DFT results

Tl2OsBr4F2 (C2/m); r2SCAN+rVV10; Os–F nearest-neighbor distance 1.91 angstrom; Os–Br nearest-neighbor distance 2.50 angstrom; Tl–F nearest-neighbor distance 3.03 angstrom
Mg3Al2N4 (C2/c); r2SCAN; elastic stiffness C46 -47.1 GPa
Be2SnSiAs4 (I-4), aluminum-on-beryllium substitution, 2c site (0, 0.5, 0.25), most favorable growth conditions for this defect; r2SCAN with HSE06 band edges; defect formation energy with E_F halfway between the VBM and CBM 0.36 eV
Ru2IrCo (P-6m2); SevenNet-l3i5 (machine-learned potential); G_Hill 79.89 GPa; E_VRH 216.9 GPa; elastic stiffness constant C11 381.3 GPa; elastic stiffness constant C12 232.3 GPa; elastic stiffness constant C13 175.0 GPa; elastic stiffness constant C33 362.3 GPa
TlPm(SeO3)2 (C2/c); r2SCAN; formation energy from the elements -1.68 eV/atom
wurtzite boron monophosphide; HSE06 + SOC; intrinsic a-axis thermopower at 900 K -79 μV K⁻¹; undoped thermopower at 900 K with ∇T along c -398 μV K⁻¹
Y4SnSb2 (I-42d); r2SCAN+rVV10; Sb 5s orbital occupancy per atom 1.5; mean energy of the filled antimony 5s states measured from the Fermi level -9.90 eV; Sb 5p orbital occupancy per atom 3.8; mean energy of the filled antimony 5p states measured from the Fermi level -3.12 eV
AgAuZn5 (Imma); r2SCAN; CIE 1976 lightness 85; a* coordinate in CIELAB color space -2; b* value -4; C* (CIELAB color) 4
Ca(OH)2 (P21/c), holes; r2SCAN + SOC; Seebeck coefficient S at T = 900 K and doping concentration 1e+18 cm⁻³ 838 μV K⁻¹; Seebeck coefficient S at T = 900 K and doping concentration 1e+19 cm⁻³ 640 μV K⁻¹; Seebeck coefficient S at T = 900 K and doping concentration 1e+20 cm⁻³ 442 μV K⁻¹; Seebeck coefficient S at T = 900 K and doping concentration 1e+21 cm⁻³ 244 μV K⁻¹
C13H16N2O3 (P-1); r2SCAN+rVV10; H–O nearest-neighbor distance 0.98 angstrom; H–N nearest-neighbor distance 1.01 angstrom; C–H nearest-neighbor distance 1.08 angstrom; C–O nearest-neighbor distance 1.28 angstrom; C–N nearest-neighbor distance 1.36 angstrom
La3PdGa3Ge2 (P-62m), bismuth-on-germanium substitution, 16.7% Bi doping; HSE06; DOS within ~0.4 eV of E_F 0.373 states/eV per atom
Ta4TiCrFe2 (P4/mmm); PBEsol; cell volume per atom 14.6 A^3/atom
SrCaAs2O7 (P-1), holes; HSE06 + SOC (remark: The holes are so heavy that they may hop rather than move in bands, which the calculation assumes); maximum PF/τ at 300 K 4.4 ×10¹⁰ W/(m K² s); maximum PF/τ at 600 K 4.8 ×10¹⁰ W/(m K² s); maximum PF/τ at 900 K 5.6 ×10¹⁰ W/(m K² s)
KCeMnWO6 (R3m); r2SCAN+U; distance to the convex hull 71 meV per atom; theoretical density 6.45 g/cm^3
ordered SrSe0.2S0.8 (C2/m), (31-2) slab, outermost layer Sr5SeS4, subsurface Sr5SeS4, from the bulk band edges; r2SCAN+rVV10; surface ionization energy 4.79 eV
Ru3ZnSi2 (P4/mmm); PET-OMat-S (machine-learned potential); lowest zone-center optical phonon frequency (negative if imaginary) 45.27 cm^-1
MgO (Fm-3m), Al migration by the interstitial mechanism, rock-salt, charge +1; HSE06; migration barrier in all three dimensions 1.60 eV
anatase (titania), yttrium-on-titanium substitution; HSE06; net spin moment at charge 0 1 μB; net spin moment at charge -1 0 μB
interface of Sr0.5Pb0.5Zr0.5Ti0.5O3 with SrHfO3 grown on PrScO3(001); a dielectric-dependent hybrid + SOC; valence band discontinuity ΔE_v (positive if higher in Sr0.5Pb0.5Zr0.5Ti0.5O3) 1.351 eV; calculated E_g(Sr0.5Pb0.5Zr0.5Ti0.5O3) 3.294 eV; calculated E_g(SrHfO3) 6.371 eV
chalcopyrite zinc tin diarsenide; r2SCAN+rVV10; m_e* (∥ ab) 0.034 m0; c-axis electron effective mass 0.036 m0
Nb2WMn (P4/mmm); r2SCAN; free-carrier plasma energy without interband screening 5.42 eV; lowest bare plasma energy over all polarisations 5.07 eV; lowest bulk plasmon energy 15.61 eV; LSPR quality factor −ε′/ε″ (λ = 633 nm) 0.22; solar absorptance of an opaque sample 34 %; daylight transmittance of a 10 nm film 16 %
InCrVCl6 (P312); r2SCAN+U+rVV10; saturation magnetisation μ_0M_s 0.30 T
a-Zn0.34In0.3Zr0.25Ga0.11O1.46; r2SCAN+rVV10 (remark: a learned potential made the glass; this method failed its lab check; its conductivities tend to be low); κ_AF(600 K) 0.965 W/m·K
In3AlN3Sb (Cm); r2SCAN; lowest zone-center optical phonon frequency (negative if imaginary) 76.64 cm^-1
SrTiN2 (P4/nmm); r2SCAN; B_0 131 GPa
TiNi5P (P4/mmm); LDA (remark: doubtful: it includes the strain energy of another functional's geometry); formation energy from the elements -0.54 eV/atom
CuPt2F12 (P-1); r2SCAN+rVV10; cell volume per atom 11.9 A^3/atom
Hf2Ti3MoN6 (P-3m1); PBEsol (remark: without LO-TO splitting); ω_max(Γ) 570 cm^-1
CaLaInGa (F-43m); r2SCAN; free-carrier plasma energy without interband screening 4.79 eV; lowest bulk plasmon energy 10.64 eV; LSPR quality factor −ε′/ε″ (λ = 633 nm) 0.07; solar absorptance of an opaque sample 38 %; daylight transmittance of a 10 nm film 17 %; mean imaginary part of the interband dielectric function from 800 to 2500 nm 19
gupeiite (triiron silicide), beryllium-on-silicon substitution, 1 in every 8 substituted; PBEsol; DOS within ~0.4 eV of E_F 0.966 states/eV per atom; near-E_F spin polarization 16.03 %; maximum spin magnetic moment on a single atom 2.432 μB
RbLaO2 (P63/mmc); r2SCAN; energy separation between the two highest valence bands 0.00 eV
La2RhGe (Amm2); r2SCAN; small-sphere absorption in water over the 400–700 nm range 16 μm²/μm³; small-sphere absorption in water over the 700–1350 nm range 5.7 μm²/μm³